First-principles data

r2SCAN+D3(BJ) run on AlTe [R-3m, No. 166], +1.5% (0001) biaxial strain finished: cell volume per atom = 32 Å3/atom
r²SCAN run on RaI3Br [P1] finished: cell volume per atom = 45 Å3/atom
PET-OMAD-S (machine-learned potential) run on Lu2Al2GaN5 [R-3m, No. 166], [1-100] axis strained uniaxially by -1.2% finished: cell volume per atom = 10 Å3/atom
r²SCAN run on La2Al3Sn3 [Pmmm, No. 47] finished: cell volume per atom = 25 Å3/atom
r2SCAN+rVV10 run on W(S0.625Se0.375)2 [P63/mmc, No. 194], chemically disordered alloy finished: cell volume per atom = 19 Å3/atom
r²SCAN run on MnRu3 [P63/mmc, No. 194] finished: cell volume per atom = 13 Å3/atom
rev-vdW-DF2 run on Sc2SeTe2 [R3m, No. 160], +1.2% (0001) biaxial strain finished: cell volume per atom = 28 Å3/atom
PET-OMat-S (machine-learned potential) run on Y3ScGeBiSe2 [Pm, No. 6] finished: cell volume per atom = 26 Å3/atom